We ran r2SCAN on Ag1 As1 Ru1 in P4/nmm, No. 129 and found that its optical dielectric constant (real part, 633 nm) is 15 and its imaginary permittivity ε″ at 633 nm is 31.

When Al2 Ir1 Sc1 in Cmcm, No. 63 is calculated with r2SCAN, the optical dielectric constant (real part, 633 nm) is -2.8 and the imaginary permittivity ε″ at 633 nm is 17.

We ran r2SCAN on Mo1 Sn1 V4 in P4/mmm, No. 123 and found that its optical dielectric constant (real part, 633 nm) is 2.8 and its imaginary permittivity ε″ at 633 nm is 33.

When Ag5 Bi1 Pd6 in Immm, No. 71 is calculated with r2SCAN, the optical dielectric constant (real part, 633 nm) is -8.3 and the imaginary permittivity ε″ at 633 nm is 17.